DFT results

r2SCAN predicts that sodium cyanide phase III has a hole mass (along c) of 2.1 m_e, a hole mass (along b) of 2.4 m_e and a hole mass (along a) of 10 m_e.
r2SCAN predicts that Y2PdSn2 in C2/m has an electrons per atom (filled shells, Y 4d) of 2.0, a band centre from the Fermi level (filled shells, Y 4d) of -2.08 eV, an electrons per atom (filled shells, Pd 4d) of 9.3, a band centre from the Fermi level (filled shells, Pd 4d) of -3.40 eV, an electrons per atom (filled shells, Sn 5s) of 1.3 and a band centre from the Fermi level (filled shells, Sn 5s) of -7.84 eV.
r²SCAN+rVV10 gives Ba2La4Sb3O2 in I4/mmm a mean interband ε2 from 800 to 2500 nm of 11.
r2SCAN gives Ca2AgRh3O8 in R3m a vibrational free energy (50 K) of 65 meV/atom, a vibrational free energy (100 K) of 63 meV/atom, a vibrational free energy (200 K) of 54 meV/atom, a vibrational free energy (298 K) of 38 meV/atom, a vibrational free energy (600 K) of -48 meV/atom and a vibrational free energy (1000 K) of -218 meV/atom.
r2SCAN predicts that Sc8AsSe3S4 in R-3m has a width of hyperbolic range of 0.00 eV and a mean interband ε2 from 800 to 2500 nm of 18.
r2SCAN predicts that Zr3O3N2 in Cmcm has a mean electron mass of 0.98 m_e.
r2SCAN gives YAg in Pnma a width of hyperbolic range of 0.00 eV and a mean interband ε2 from 800 to 2500 nm of 39.
r2SCAN gives ScHfZrCu in P4mm a plasma frequency of 3.22 eV, a rms Fermi velocity of 2.89 ×10⁵ m/s, a resistivity times mean free path of 14.3 ×10⁻¹⁶ Ω m², a lowest plasma frequency of 2.70 eV, a highest plasma frequency of 3.45 eV and a resistivity times mean free path along best axis of 12.4 ×10⁻¹⁶ Ω m².
When KH3Se2O6 (Pbcn) is measured, the formation enthalpy is -1329.1 kJ/mol (polycrystal, 298.15 K, solution calorimetry). vdW-DF3-opt2 predicts that KH3Se2O6 in Pbcn has an energy of formation of -1.13 eV/atom.
LDA gives LiMnN in Pmn21 a shear modulus of 83 GPa and a Young's modulus of 205 GPa.
r²SCAN+U predicts that CrP2O6 in C2/c has a mean Bader charge (Cr) of 1.58 e, a mean Bader charge (P) of 3.89 e and a mean Bader charge (O) of -1.56 e.
HSE06 gives C on Si's site next to a vacancy of Si in β-Si3N4 in P63/m (remark: the host may rearrange around C_Si–v_Si(-2); C_Si–v_Si can rearrange into a lower defect) a net spin moment (charge -2) of 0 μB.
r²SCAN+U predicts that CrReO4 in C2/m has a wavelength (dip in reflectance) of 420 nm and a reflectance (dip in reflectance) of 26 %.
r²SCAN+rVV10 gives Cr2Ta2O11 in R-3m a shear modulus of 39.1 GPa, a Young's modulus of 92.5 GPa, a Poisson ratio of 0.18, a density of 5.08 g/cm³, a hydrostatic bulk modulus of 24.6 GPa and a universal anisotropy index of 5.6.
r²SCAN+rVV10 shifted to the HSE06 gap predicts that Cs3LaTm2Se6 in C2/m has a refractive index at 589 nm (perpendicular to the ab plane) of 2.34, a refractive index at 589 nm (along b) of 2.43 and a refractive index at 589 nm (along a) of 2.44.
r²SCAN with HSE06 band edges predicts that CaPdP2O7 in Imma (remark: only lower bounds) has a n type limit below conduction band of 0.60 eV.